First-principles data

| Crystal | Symmetry | Theory | Cell volume (hexagonal axes, Z = 6) [Å³] |
|---|---|---|---|
| K2Si | R-3m | r²SCAN+rVV10 | 671.4 |